Computed values

formula & space group & functional & remark & formation energy [eV per atom] \\
\hline
Mg17GaAl11 & Cm & DFT-r2SCAN & - & -0.03 \\
Y2Mg3Au4 & P-3m1 & DFT-r2SCAN & - & -0.70 \\
PbF3 & Fm-3m & rSCAN & doubtful: it includes the strain energy of another functional's geometry & -2.30 \\
Cs2HgBrCl3 & Immm & r2SCAN+rVV10 & - & -1.65 \\
ordered ScSe0.5S0.5 & R3m & PET-OMAD-S (machine-learned potential) & - & -1.80 \\
Au2CuBi & P4/mmm & RPA@r2SCAN & - & 0.04 \\
In2Hf2O7 & C2/m & DFT-PBEsol & - & -2.59 \\
Y2Rh5InGe2 & P4/mbm & DFT-r2SCAN & - & -0.85 \\
VWMo4 & Cmmm & DFT-r2SCAN & - & -0.08 \\
Hf2ZrCN2 & C2/c & DFT-r2SCAN & - & -1.68 \\
Sr2ErMoO6 & P21/c & r2SCAN+rVV10 & - & -3.15 \\
NiPd6Sb & Fm-3m & DFT-r2SCAN & - & -0.19 \\